DFT results

| formula | space group | system | theory | remark | result |
|---|---|---|---|---|---|
| CoPtNi4 | P2/m | - | EAM (force field) | - | mean atomic volume 11.3 Å3/atom |
| SnFeSbO6 | P42nm | - | r2SCAN+U | without LO-TO splitting | maximum zone-center phonon frequency (no LO-TO splitting) 774 1/cm |
| Zn2CoY8 | C2/m | - | r²SCAN | - | mean atomic spin moment of cobalt including its induced spin density 1.5 Bohr magnetons |
| TiCrCaSrO6 | Pc | - | r2SCAN+U | - | maximum local magnetic moment 1.65 Bohr magnetons; saturation magnetic polarisation Js 0.00 T; energy by which FM order is favored over the best competing order -9 meV per magnetic atom |
| Ge4SeS3 | Pm | - | HSE06 + spin-orbit coupling | - | largest principal value of the undoped σ/τ tensor at 600 K 0.00063 ×10¹⁸ per Ω m s; largest principal value of the undoped σ/τ tensor at 900 K 0.036 ×10¹⁸ per Ω m s; undoped electrical conductivity over relaxation time along the second principal axis at 600 K 0.00036 ×10¹⁸ per Ω m s; undoped electrical conductivity over relaxation time along the second principal axis at 900 K 0.019 ×10¹⁸ per Ω m s; smallest eigenvalue of the σ/τ tensor at zero doping and 600 K 2e-05 ×10¹⁸ per Ω m s; smallest eigenvalue of the σ/τ tensor at zero doping and 900 K 0.0013 ×10¹⁸ per Ω m s |
| MgCaP2O7 | P-1 | - | r²SCAN | - | elastic modulus c45 -13.3 GPa; elastic modulus c46 -0.4 GPa; elastic modulus c56 5.5 GPa |
| Be2Ge2AsP3 | C2 | (100) surface, ending in half a plane of P over BeGe | r²SCAN | - | unoccupied surface-state depth (Ec − Ess) 0.44 eV; directionally averaged tensile surface stress 0.8 N/m |
| Pt3PdBa4Si4 | R3 | - | r²SCAN | - | calculated density 7.52 g/cc; energy relative to competing phases -1 meV per atom; atomisation energy per atom 5.01 eV per atom; Fermi-level density of states 0.21 per eV per atom |
| SnRh2Y | P4/mmm | - | r²SCAN | - | nearest-neighbour bond length d(Rh–Sn) 2.88 Å; nearest-neighbour bond length d(Y–Rh) 2.88 Å |
| CrInFeF6 | C2 | - | r2SCAN+U | - | E(VB) − E(VB−1) in the spin channel of the valence-band maximum 0.84 eV; energy separation between the spin-up and spin-down valence-band maxima 0.64 eV |
| Rb2Y2PaTe6 | C2/m | - | r2SCAN+rVV10 shifted to the HSE06 gap | - | calculated absorption edge offset above Eg 0.24 eV; optical absorption edge at 10 μm⁻¹ (direct transitions only) 3.77 eV; α_dir(589 nm) 0.00 per μm; maximum theoretical PV efficiency for a 0.5-micrometer-thick absorber (direct absorption only) 9.6 % |
| ZnSc3N | Cmcm | - | r²SCAN | - | Sc 3d partial density of states at the Fermi level per eV per Sc atom 0.84; Zn 3d partial density of states at the Fermi level per eV per Zn atom 0.016; N 2p partial density of states at the Fermi level per eV per N atom 0.040 |
| Ga2ZnBa2 | C2/m | - | r²SCAN | - | interband ε2 at 0.5 eV 47; interband ε2 at 0.75 eV 34; interband ε2 at 1 eV 23; interband ε2 at 1.25 eV 21; interband ε2 at 1.5 eV 16; interband ε2 at 2 eV 16 |
| Mo2W2V | C2/m | - | r²SCAN | - | real part of the dielectric constant at a wavelength of 633 nm -0.28; imaginary permittivity ε″ at 633 nm 26 |
| 1L MoSe2 in contact with As(0001) | - | - | r2SCAN+rVV10 | - | Wad (unrelaxed) 0.261 J m-2; vertical separation dz at the interface 3.58 Å; work function Φ of the contact 4.377 eV; ΔE_vac on adding the sheet -0.012 eV |
| Ge47Te23S30 glass (at.%) | - | - | r2SCAN+rVV10 | a learned potential made the glass; this method failed its lab check; its conductivities tend to be low | κAF at 300 K 0.189 W m-1 K-1; thermal diffusivity (300 K) 0.132 mm²/s |
| Bi6O8S | R-3 | n-type conduction | HSE06 + spin-orbit coupling | - | thermopower at 300 K for a doping level of 1e+18 cm⁻³ -511 μV/K; thermopower at 300 K for a doping level of 1e+19 cm⁻³ -315 μV/K; thermopower at 300 K for a doping level of 1e+20 cm⁻³ -138 μV/K; thermopower at 300 K for a doping level of 1e+21 cm⁻³ -33 μV/K |
| RuGd7I12 | R-3 | V_Ru⁰ center, Ru-rich | r2SCAN+rVV10 | - | formation energy of the unrelaxed defect 1.83 eV; total magnetic moment change ΔM 3.9 Bohr magnetons |
| Al4GeC2 | Fd-3m | - | PET-MAD, harmonic, on a structure that the potential relaxed and DFT didn't | - | frequency of the softest zone-centre optic mode with a machine-learning interatomic potential (negative when imaginary) 161 1/cm; maximum phonon frequency at Γ from a machine-learned interatomic potential (no NAC) 730 1/cm; minimum phonon frequency over cell-doubling q-points with a machine-learned interatomic potential (negative values denote imaginary frequencies) 111 1/cm; largest imaginary phonon frequency from a machine-learning potential (given as negative, 0 if none) 0 1/cm; highest phonon frequency from a machine-learned interatomic potential 732 1/cm; ⟨ωph⟩ (ML potential) 366 1/cm |
| Cr2Ni6Pt | C2/m | - | r²SCAN | - | maximum ρλ over the transport axes 15.5 ×10⁻¹⁶ Ω m² |
| SnAg2Pd3 | Cmmm | - | r2SCAN+SOC | - | mean atomic volume 16.5 Å3/atom |
| GaZnMg2 | P4/mmm | - | r²SCAN | - | density of states at the Fermi energy 0.33 per eV per atom |
| Au4Hf3Ge2 | P-62m | - | HSE | - | calculated bandgap energy 0.00 eV |
| Tl2PrYSe4 | P2/m | - | r2SCAN+rVV10 shifted to the HSE06 gap | - | real part of the refractive index for E ∥ b at 589 nm 2.95; na(589 nm) 2.96; refractive index at 589 nm normal to the ab plane 3.04 |